r²SCAN gives WPt12Ga3 [No. 123] a local magnetic moment on W of 0.16 Bohr magnetons.
r²SCAN predicts that a F-for-O substitution adjacent to an O vacancy in disilicon dinitride oxide (Si2N2O) [No. 36] has a binding energy of the complex (isolated defects minus complex) for F_{O}[+1] + V_{O}[+2] -> (F_{O}-V_{O})[+3] of -0.89 eV, a binding energy of the complex (isolated defects minus complex) for F_{O}[+1] + V_{O}[0] -> (F_{O}-V_{O})[+1] of 0.02 eV, a binding energy of the complex (isolated defects minus complex) for F_{O}[−1] + V_{O}[0] -> (F_{O}-V_{O})[−1] of 0.10 eV and a binding energy of the complex (isolated defects minus complex) for F_{O}[−1] + V_{O}[−1] -> (F_{O}-V_{O})[−2] of -0.14 eV.
r2SCAN+rVV10 gives I-42d CuInSe2(103) on I-42d CuAlSe2(103), fit 2 a work of separation W_sep of 1.55 J m-2, a closest atomic contact across the interface of 2.38 Å and an interface dipole of -0.50 eV.
r2SCAN with HSE06 band edges predicts that a Ti self-interstitial in barium tetratitanate (BaTi4O9) [No. 59] (remark: further charges may be stable) has a spectral width of the emission at T = 300 K (h⁺ capture, initial q = +3) of 0.63 eV.
r²SCAN predicts that the (011) surface of Fe2CoAl [Immm] (ending in half a plane of Al over Fe) has an E_vac − EF of 4.27 eV.
r²SCAN gives Zr2RuGa3 [No. 194] a V/N of 16.7 Å³ per atom.
r²SCAN predicts that LiMg2Ir [No. 225] has a distance between the nearest lithium and magnesium atoms of 2.73 Å and a distance between the nearest magnesium and iridium atoms of 2.73 Å.
r2SCAN+rVV10 predicts that KPdPu2Se4 [No. 63] has an electronic DOS at the Fermi energy of 0.52 per eV per atom.
r²SCAN predicts that Sc2NiRu5B2 [No. 127] has a 2p orbital population per B atom (occupied states) of 2.4 and an occupied B 2p band center relative to the Fermi level of -4.03 eV.
r²SCAN gives half-Heusler ScNiBi [No. 216] (for T = 300 K) a κ_lat of 11 W/mK, a kL (no isotope scattering) of 11 W/mK, a phonon thermal conductivity κph in grains of size 100 nm of 6.4 W/mK, a phonon thermal diffusivity of 5.8 mm²/s, an isochoric volumetric heat capacity of 1.96 MJ/(m³ K) and a heat-capacity-weighted anharmonic linewidth-to-frequency ratio in percent of 0.51.
HSE gives palmierite-type Ba3Nb2O8 a calculated band-gap energy of 6.14 eV.
PET-MAD-S 1.6 (machine-learned potential) gives Sr2Cd4AlInSi2 [No. 5] a lowest Γ-point phonon frequency excluding acoustic modes (imaginary reported as negative) of 50.02 cm^-1.